Computed values

Ba3Ca2Ag4 in C2/m was studied in DFT-r2SCAN, where its conventional cell volume (18 atoms) equals 641.0 Å³.